First-principles data

r2SCAN+rVV10 predicts that TaCs2I5Cl (space group I4mm) has an energy above hull (E<sub>hull</sub>) of 2 meV atom⁻¹, an E<sub>coh</sub> of 3.33 eV per atom, a theoretical density of 5.05 g/cm3 and a SOC-corrected formation energy of -1.270 eV per atom. PBEsol+DMFT gives Mo<sub>3</sub>WS<sub>7</sub>Te (space group P3m1, no. 156) a largest screened d-shell local moment in the paramagnetic phase of 0.000 μB and a largest instantaneous d-shell magnetic moment of 1.750 μB.